DFT results

| Formula | Space group | Theory | Remark | Result |
|---|---|---|---|---|
| tetragonal calcium copper oxychloride | I4/mmm | r2SCAN meta-GGA | - | magnetic moment 0.00 μB per formula unit |
| trigonal Ba$_{2}$LaN$_{2}$ | P$\bar{3}$m1 | vdW-DF-cx | - | total spin moment 0.00 μB/formula unit |
| hexagonal LiSrSb | P6$_{3}$/mmc | HSE06 hybrid DFT | - | net magnetic moment 0.00 μB/formula unit |
| cubic K$_{2}$Pb$_{2}$O$_{3}$ | I2$_{1}$3 | r2SCAN meta-GGA | - | net moment per formula unit 0.00 μB |
| trigonal SrIn$_{4}$As$_{4}$ | P$\bar{3}$m1 | DFT (PBE) | - | total magnetic moment 0.00 μB per formula unit |
| trigonal Lu$_{4}$CoNi$_{2}$ | P$\bar{3}$ | DFT (PBE) | - | magnetic moment 0.00 μB/formula unit |
| orthorhombic CdZn$_{2}$O$_{3}$ | Cmc2$_{1}$ | HSE06 hybrid DFT | - | total spin moment per formula unit 0.00 μB |
| tetragonal Ni$_{3}$Cu | I4/mmm | DFT (PBE) | - | total spin moment 1.56 μB per formula unit |
| monoclinic SrPbB$_{8}$O$_{14}$ | Pm | r2SCAN meta-GGA | - | magnetic moment 0.00 μB per formula unit |
| monoclinic CsNa$_{2}$FeF$_{6}$ | C2/m | r2SCAN+U | - | total magnetic moment per formula unit 0.00 μB |
| TiNi | P31m | r2SCAN meta-GGA | - | net magnetic moment 0.4 μB per formula unit |
| tetragonal Zn$_{2}$InN$_{2}$F | I$\bar{4}$m2 | r2SCAN+rVV10 | - | total spin moment 0.00 μB/formula unit |
| rhombohedral LaLuO$_{2}$ | R$\bar{3}$m | r2SCAN meta-GGA | - | net magnetic moment 0.00 μB per formula unit |
| monoclinic zinc phosphorus trisulfide | C2/m | r2SCAN+rVV10 | - | total moment μ$_{tot}$ 0.00 μB per formula unit |
| cubic CsNa$_{2}$Sb | Fm$\bar{3}$m | r2SCAN+rVV10 | - | magnetic moment 0.00 μB per formula unit |
| triclinic PbV(OH)$_{2}$F$_{3}$ | P$\bar{1}$ | r2SCAN+U+rVV10 | - | total spin moment 0.00 μB/formula unit |
| β-Mn-type Mo$_{3}$Al$_{2}$C | - | DFT-LDA | - | total spin moment 0.00 μB per formula unit |
| trigonal Ca$_{2}$Ni | P$\bar{3}$m1 | r2SCAN meta-GGA | - | net magnetic moment 0.10 μB/formula unit |
| monoclinic Fe$_{4}$CoGa | Cm | r2SCAN meta-GGA | another spin order may be lower | net moment 12.33 μB/formula unit |
| monoclinic MnGeF$_{4}$ | C2/c | HLE16 | other calculations of this phase find no net moment | net moment per formula unit 5.00 μB |
| tetragonal FeTiTaO$_{6}$ | P4$_{2}$nm | DFT (PBE) | - | total magnetic moment per formula unit 0.00 μB |
| C14 TaMn$_{2}$ | - | vdW-DF-cx | in its own antiferromagnetic order | total spin moment per formula unit 0.00 μB |
| ZrGe2 | Fddd | r2SCAN meta-GGA | - | net magnetic moment 0.00 μB/formula unit |
| monoclinic FePdNi$_{4}$ | C2/m | r2SCAN meta-GGA | - | total spin moment 6.18 μB/formula unit |
| monoclinic Bi$_{2}$CdHfO$_{6}$ | Pc | HSE06 hybrid DFT | - | net magnetisation per formula unit 0.00 μ_B |
| tetragonal ScMg$_{4}$Hf | P4/mmm | r2SCAN meta-GGA | - | magnetic moment 0.00 μB/formula unit |
| monoclinic La$_{6}$(NH$_{2}$)$_{2}$As$_{5}$ | P2$_{1}$/c | r2SCAN+D4 | - | total spin moment 0.00 μB/formula unit |
| tetragonal Er$_{2}$Y$_{2}$Fe$_{2}$NiCuC$_{4}$ | P$\bar{4}$m2 | r2SCAN meta-GGA | 4f moments left out | net magnetic moment 0.00 μB/formula unit |
| tetragonal Ti$_{5}$Mo$_{4}$Co | P4/mmm | SOGGA | - | net magnetic moment 0.31 μB/formula unit |
| Ca3Ge2O4Te3 | R3m | r2SCAN+rVV10 | - | net magnetic moment 0.00 μB per formula unit |
| Cu3AsSe4 | Pmn21 | r2SCAN meta-GGA | - | total magnetic moment 0.00 μB per formula unit |
| cubic PuPt$_{3}$ | Pm$\bar{3}$m | r2SCAN-L | doubtful: the cell isn't fully relaxed | net moment 4.53 μB/formula unit |